CaO3 (space group Aea2), wavelength: 589
functional: HSE06 with independent particles, at 589 nm
real part of the refractive index at 589 nm from HSE06 bands (provided the direct gap exceeds the photon energy): 1.68
Δn at 589 nm (HSE06 bands, for hν < direct Eg): 0.054